Simulation summary

orthorhombic Hf2TiN4 [Pnma] by r2SCAN => unit-cell volume 299.3 Å³, number of formula units Z 4